{"compound": "Ag16Y15SbSe32", "space_group": "P1, triclinic", "method": "HSE06", "net magnetic moment [μB/atom]": 0.0}
{"compound": "OsLi4H6", "space_group": "R-3c, rhombohedral", "method": "r2SCAN shifted to the HSE06 gap", "refractive index at 589 nm (across c)": 2.03, "refractive index at 589 nm (along c)": 2.05}
{"compound": "Rb2TeS4", "space_group": "P21/c, monoclinic", "system": "temperature: 300", "method": "Boltzmann equation in r2SCAN", "mean width of the phonons, as a share of their frequency, at 300 K by the Boltzmann equation in r2SCAN [%]": 13.99}
{"compound": "ordered Hf0.5Zr1.5Au", "space_group": "P4mm, tetragonal", "method": "r2SCAN", "shear modulus [GPa]": 51.0, "Young's modulus [GPa]": 135, "Poisson ratio": 0.33, "density [g/cm³]": 11.2, "hydrostatic bulk modulus [GPa]": 130, "universal anisotropy index": 0.65}